formula; symmetry; method; long-wavelength refractive index; ion-clamped dielectric constant; index of refraction at 589 nm; optical anisotropy Δn in the long-wavelength limit; 589 nm birefringence; Abbe number (νd)
CH5ClNO3PZn; P21/c; r2SCAN+rVV10 shifted to the HSE06 gap; 1.63; 2.66; 1.65; 0.016; 0.017; 62